DFT results

formula; symmetry; theory; electronic specific-heat coefficient γ [mJ/(mol K²)]
Zr3VO; Pm-3m, #221; PBEsol+DMFT; 14.240